{"compound": "inverse Heusler Mn₂NiSn", "method": "DFT (PBEsol)", "remark": "not the ground state; doubtful: the cells may be in different spin or electronic states, so their differences needn't come from the stated change; without LO-TO splitting", "highest phonon wavenumber at q = 0 (without LO–TO splitting) [1/cm]": 236}
{"compound": "Ba₄IrO₆", "space_group": "R-3c, No. 167", "method": "r2SCAN meta-GGA", "remark": "without LO-TO splitting", "highest phonon wavenumber at q = 0 (without LO–TO splitting) [1/cm]": 536}
{"compound": "Mg3Pb4S7", "space_group": "R-3m", "system": "+2.25% uniaxial strain along [0001], other dimensions held", "method": "PET-MAD-S 1.6 (machine-learned potential)", "remark": "without LO-TO splitting", "highest phonon wavenumber at q = 0 (without LO–TO splitting) [1/cm]": 323}
{"compound": "La₃Zn₂", "space_group": "I4/mmm, No. 139", "method": "DFT (PBEsol)", "remark": "without LO-TO splitting", "highest phonon wavenumber at q = 0 (without LO–TO splitting) [1/cm]": 125}